With r²SCAN, we obtain for Ca$_2$VIr$_3$ [P6$_3$/mmc] a unit cell volume (12 atoms) of 210.1 Å³ and a volume per atom of 17.51 Å³.
Calculations on MgAl2S4 [Pna21] with r²SCAN yield a unit cell volume of 626.9 Å³ and a number of atoms in the cell of 28.